{"compound": "SnGeO4", "space_group": "I41md", "method": "r2SCAN0", "energy of mixing from GeO2 and SnO2 in the P42/mnm structure [meV/atom]": 54.30}